Formula; Symmetry; Method; Share of polar phonons in the pure crystal's scattering of electrons at 900 K [%]; Ratio of the best axis's peak power factor with electrons at 900 K by AMSET to the worst axis's at that doping; Peak power factor with electrons at 900 K by AMSET along the best axis [μW/(cm K²)]; Conductivity with 10¹⁹ electrons per cm³ at 900 K by AMSET [S/cm]; Mobility with 10¹⁹ electrons per cm³ at 900 K by AMSET [cm²/(V s)]
Bi2In4S9; P21/m; AMSET without the carriers' screening of phonons (r2SCAN's bands fitted to HSE06's, with spin-orbit coupling); 96; 20.9; 6.8; 4; 2